Calculated properties

At the r2SCAN+rVV10 level, Zr$_3$Te(101) (I$\bar{4}$)/Ag$_2$SiS$_3$(10$\bar{1}$) (P2$_1$/c) (remark: this method failed a lab check: work of separation) shows a work of separation W$_{sep}$ of 2.34 J m⁻².
According to r2SCAN+rVV10, ScNbO$_4$(010) (P2/c)/TeO$_3$(11$\bar{2}$0) (R$\bar{3}$c), coincidence cell 2 has a work of separation W$_{sep}$ of 1.34 J m⁻², a minimum distance across the interface d$_{min}$ of 1.95 Å and a dipole-induced potential shift at the interface of -2.34 eV.
According to r2SCAN+rVV10, BiGaO$_3$(001) (Pcca)/Al$_2$O$_3$(11$\bar{2}$3) (R$\bar{3}$c), coincidence cell 2 has a work of separation W$_{sep}$ of 1.56 J m⁻², a minimum distance across the interface d$_{min}$ of 1.74 Å and a dipole-induced potential shift at the interface of 0.803 eV.
At the r2SCAN+rVV10 level, V$_3$B$_2$(100) (P4/mbm)/Cr$_2$AlC(10$\bar{1}$0) (P6$_3$/mmc) shows a work of separation W$_{sep}$ of 3.65 J m⁻², a minimum distance across the interface d$_{min}$ of 2.05 Å and a contact potential difference of -0.29 eV.
At the r2SCAN+rVV10 level, I4/mmm Pt2Si(101) on I4/mmm VNi3(101) shows a work of separation W$_{sep}$ of 4.19 J m⁻², a minimum distance across the interface d$_{min}$ of 2.23 Å and a contact potential difference of 0.19 eV.
According to r2SCAN+rVV10, AlInP$_2$(100) (P$\bar{4}$m2) [zincblende (110)]/BaTiO$_3$(11$\bar{2}$0) (R3m) has a work of separation W$_{sep}$ of 1.67 J m⁻², a minimum distance across the interface d$_{min}$ of 1.82 Å and a dipole-induced potential shift at the interface of 2.36 eV.
At the r2SCAN+rVV10 level, TaIr$_3$(110) (Pm$\bar{3}$m)/CoSi$_2$(110) (Fm$\bar{3}$m) shows a work of separation W$_{sep}$ of 5.17 J m⁻², a minimum distance across the interface d$_{min}$ of 2.35 Å and a contact potential difference of -0.234 eV.
According to r2SCAN+rVV10, Im-3m Mo(111) on Fm-3m CeO2(111) (remark: this method failed a lab check: work of separation) has a work of separation W$_{sep}$ of 2.27 J m⁻².